| crystal | space group | system | functional | remark | result | experiment |
|---|---|---|---|---|---|---|
| FeNi2Pt6 | Fmmm | - | r2SCAN | - | distance to the convex hull 0.0 meV atom⁻¹; atomization energy per atom 5.56 eV per atom; density of states at the Fermi level 0.54 per eV per atom; unenhanced Sommerfeld coefficient γ 11.52 mJ/(mol K²); crystallographic density D_x 17.69 g/cm3; energy of formation including the spin-orbit interaction -0.205 eV per atom | - |
| CaMnO₈Se₂ | I4̄m2, #119 | - | r²SCAN+U | - | heat capacity at 50 K and constant volume 47 J/(mol K); heat capacity at 100 K and constant volume 110 J/(mol K); heat capacity at 200 K and constant volume 184 J/(mol K); heat capacity at 298 K and constant volume 222 J/(mol K); heat capacity at 600 K and constant volume 271 J/(mol K); heat capacity at 1000 K and constant volume 288 J/(mol K) | - |
| LaNi₂Pt | R3̄m, #166 | - | r2SCAN | - | distance to the convex hull 112 meV atom⁻¹; atomization energy per atom 5.27 eV per atom; density of states at the Fermi level 0.73 per eV per atom; unenhanced Sommerfeld coefficient γ 6.92 mJ/(mol K²); crystallographic density D_x 11.28 g/cm3; energy of formation including the spin-orbit interaction -0.532 eV per atom | - |
| CePd2Ge | Pnma | - | r2SCAN | - | distance to the convex hull 7 meV atom⁻¹; atomization energy per atom 4.89 eV per atom; density of states at the Fermi level 0.64 per eV per atom; unenhanced Sommerfeld coefficient γ 6.00 mJ/(mol K²); crystallographic density D_x 9.09 g/cm3 | - |
| In₇Mg₂ | P3̄1m, #162 | temperature: 300 | PET-MAD, anharmonic (SCPH), at 300 K, on a structure that the potential relaxed and DFT didn't | - | volume at 300 K from SCPH with a machine-learned potential 25.23 Å3/atom; vibrational entropy at 300 K by SCPH in a learned potential 450.0 J/(mol K) | - |
| As₃PdSr₂ | Fmmm, #69 | - | r²SCAN+rVV10 | - | distance to the convex hull 75 meV atom⁻¹; atomization energy per atom 3.88 eV per atom; density of states at the Fermi level 0.41 per eV per atom; unenhanced Sommerfeld coefficient γ 5.76 mJ/(mol K²); crystallographic density D_x 5.74 g/cm3 | - |
| CdBeSe2 | Pmc21 | - | r2SCAN | - | heat capacity at 50 K and constant volume 30.0 J/(mol K); heat capacity at 100 K and constant volume 56.4 J/(mol K); heat capacity at 200 K and constant volume 80.0 J/(mol K); heat capacity at 298 K and constant volume 89.2 J/(mol K); heat capacity at 600 K and constant volume 96.8 J/(mol K); heat capacity at 1000 K and constant volume 98.8 J/(mol K) | - |
| GaMg₂N₄Sb | Pc, #7 | - | r²SCAN, harmonic, at constant volume | - | constant-volume heat capacity at 298 K (r2SCAN, harmonic approximation) 142.4 J/(mol K) | - |
| CrMo₅W₂ | P2/m, #10 | - | r2SCAN | - | distance to the convex hull 72 meV atom⁻¹; atomization energy per atom 5.88 eV per atom; density of states at the Fermi level 0.43 per eV per atom; unenhanced Sommerfeld coefficient γ 8.16 mJ/(mol K²); crystallographic density D_x 12.2 g/cm3; energy of formation including the spin-orbit interaction 0.073 eV per atom | - |
| α-chromium metal (Cr) | - | - | PBEsol+DMFT | - | electronic specific-heat coefficient γ 1.904 mJ/(mol K²) | Sommerfeld coefficient = 1.4 mJ/(mol K²) (bcc) |
| Au₂Pd₂Sn | Imma, #74 | - | r2SCAN | - | distance to the convex hull 66 meV atom⁻¹; atomization energy per atom 3.91 eV per atom; density of states at the Fermi level 0.42 per eV per atom; unenhanced Sommerfeld coefficient γ 4.90 mJ/(mol K²); crystallographic density D_x 13.67 g/cm3; energy of formation including the spin-orbit interaction -0.249 eV per atom | - |
| amorphous Nb₀.₆₁Si₀.₃₉O₂.₃ | - | - | r²SCAN+rVV10 | a learned potential made the glass; the cells have voids | phonon contribution to the entropy at 300 K 2.14 k_B per atom; vibrational zero-point energy 83.6 meV atom⁻¹ | - |
| Ag2GeTeS2 | Imm2 | - | r²SCAN, harmonic | - | upper edge divided by lower edge of the lowest-frequency gap in the r2SCAN phonon spectrum (set to 1 without a gap) 1.12; zero-point vibrational energy (ZPVE) from the r2SCAN meta-GGA 28.4 meV atom⁻¹; r2SCAN vibrational entropy at 298 K 248.4 J/(mol K) | - |
| GeMnPd | Pnma, #62 | - | r2SCAN | - | distance to the convex hull 21 meV atom⁻¹; atomization energy per atom 4.12 eV per atom; density of states at the Fermi level 0.46 per eV per atom; unenhanced Sommerfeld coefficient γ 3.27 mJ/(mol K²); crystallographic density D_x 8.38 g/cm3 | - |
| SbScTi₂ | Cmcm, #63 | - | r2SCAN | - | distance to the convex hull 0.0 meV atom⁻¹; atomization energy per atom 4.62 eV per atom; density of states at the Fermi level 0.86 per eV per atom; unenhanced Sommerfeld coefficient γ 8.08 mJ/(mol K²); crystallographic density D_x 5.39 g/cm3; energy of formation including the spin-orbit interaction -0.636 eV per atom | - |
| CaPd₂Pt₃ | P6/mmm, #191 | - | r2SCAN | - | distance to the convex hull 11 meV atom⁻¹; atomization energy per atom 5.10 eV per atom; density of states at the Fermi level 0.58 per eV per atom; unenhanced Sommerfeld coefficient γ 8.16 mJ/(mol K²); crystallographic density D_x 12.89 g/cm3; energy of formation including the spin-orbit interaction -0.535 eV per atom | - |
| Ca8N4Se | F-43m | - | r2SCAN | - | heat capacity at 50 K and constant volume 57 J/(mol K); heat capacity at 100 K and constant volume 151 J/(mol K); heat capacity at 200 K and constant volume 251 J/(mol K); heat capacity at 298 K and constant volume 287 J/(mol K); heat capacity at 600 K and constant volume 315 J/(mol K); heat capacity at 1000 K and constant volume 321 J/(mol K) | - |
| LaO₆SbSr₂ | P2₁/c, #14 | - | r2SCAN | - | heat capacity at 50 K and constant volume 45 J/(mol K); heat capacity at 100 K and constant volume 103 J/(mol K); heat capacity at 200 K and constant volume 173 J/(mol K); heat capacity at 298 K and constant volume 205 J/(mol K); heat capacity at 600 K and constant volume 236 J/(mol K); heat capacity at 1000 K and constant volume 244 J/(mol K) | - |
| CoMoTi₄ | P3̄m1, #164 | double counting: fixed, bands: r2scan, kelvin: 600 | r²SCAN+DMFT at 600 K with a fixed double counting | - | magnetic-ion character at the poorer band edge in DMFT, set to 0 if gapless or if a wide band determines the gap 0.00 %; electronic heat capacity coefficient by DMFT 15.90 mJ/(mol K²) | - |
| amorphous Ta₀.₄₁Hf₀.₂₇Zr₀.₂₇Al₀.₀₅O₂.₁₈ | - | - | r²SCAN+rVV10 | a learned potential made the glass | phonon contribution to the entropy at 300 K 2.36 k_B per atom; vibrational zero-point energy 70.7 meV atom⁻¹ | - |
| Mo₂V | Cmcm, #63 | - | r2SCAN | - | distance to the convex hull 9 meV atom⁻¹; atomization energy per atom 5.43 eV per atom; density of states at the Fermi level 0.52 per eV per atom; unenhanced Sommerfeld coefficient γ 3.69 mJ/(mol K²); crystallographic density D_x 9.10 g/cm3 | - |
| amorphous Si₀.₅₂Ba₀.₃B₀.₁₈O₁.₆₁ | - | - | r²SCAN+rVV10 | a learned potential made the glass | phonon contribution to the entropy at 300 K 2.25 k_B per atom; vibrational zero-point energy 93.4 meV atom⁻¹ | - |
| Mg₄MoPt₁₅ | P4/mmm, #123 | - | r2SCAN | - | distance to the convex hull 1 meV atom⁻¹; atomization energy per atom 5.45 eV per atom; density of states at the Fermi level 0.76 per eV per atom; unenhanced Sommerfeld coefficient γ 35.8 mJ/(mol K²); crystallographic density D_x 17.08 g/cm3; energy of formation including the spin-orbit interaction -0.544 eV per atom | - |
| amorphous Zn₀.₁₈Ge₀.₀₅Te₀.₇₇Ox | - | - | r²SCAN+rVV10 | a learned potential made the glass | phonon contribution to the entropy at 300 K 2.92 k_B per atom; vibrational zero-point energy 61.4 meV atom⁻¹ | - |
| LaLu₂N₃ | R3̄m, #166 | - | PET-MAD, harmonic, on a structure that the potential relaxed and DFT didn't | - | first phononic band gap edge ratio from a machine-learned interatomic potential (upper/lower, 1 when there is no gap) 1.21; zero-point energy from a machine-learned potential 50.9 meV atom⁻¹; vibrational entropy at 298 K by a learned potential 148.2 J/(mol K) | - |
| Cu4ScTe4 | I-42m | - | r2SCAN | - | distance to the convex hull 54 meV atom⁻¹; atomization energy per atom 3.59 eV per atom; density of states at the Fermi level 0.46 per eV per atom; unenhanced Sommerfeld coefficient γ 9.81 mJ/(mol K²); crystallographic density D_x 6.12 g/cm3; energy of formation including the spin-orbit interaction -0.401 eV per atom | - |
| amorphous Sb23Ag20S50Se7 | - | - | r²SCAN+rVV10 | a learned potential made the glass | phonon contribution to the entropy at 300 K 4.77 k_B per atom; vibrational zero-point energy 29.6 meV atom⁻¹ | - |
| Ti3CrAl2 | P-3m1 | - | r²SCAN, harmonic, at constant volume | - | constant-volume heat capacity at 298 K (r2SCAN, harmonic approximation) 132.0 J/(mol K) | - |
| S₂TiV | P3̄1m, #162 | - | PBEsol+DMFT | - | electronic specific-heat coefficient γ 10.032 mJ/(mol K²) | - |
| MgCd4O5 | I4/m | - | r2SCAN | - | heat capacity at 50 K and constant volume 47 J/(mol K); heat capacity at 100 K and constant volume 112 J/(mol K); heat capacity at 200 K and constant volume 187 J/(mol K); heat capacity at 298 K and constant volume 216 J/(mol K); heat capacity at 600 K and constant volume 240 J/(mol K); heat capacity at 1000 K and constant volume 246 J/(mol K) | - |
| Cu₂IrZn₈ | Immm, #71 | - | r2SCAN | - | distance to the convex hull 40 meV atom⁻¹; atomization energy per atom 2.57 eV per atom; density of states at the Fermi level 0.25 per eV per atom; unenhanced Sommerfeld coefficient γ 6.5 mJ/(mol K²); crystallographic density D_x 9.31 g/cm3; energy of formation including the spin-orbit interaction -0.140 eV per atom | - |
| SbSnSr | P4/nmm, #129 | - | r²SCAN+rVV10 | - | distance to the convex hull 68 meV atom⁻¹; atomization energy per atom 3.45 eV per atom; density of states at the Fermi level 0.32 per eV per atom; unenhanced Sommerfeld coefficient γ 2.28 mJ/(mol K²); crystallographic density D_x 5.32 g/cm3; energy of formation including the spin-orbit interaction -0.721 eV per atom | - |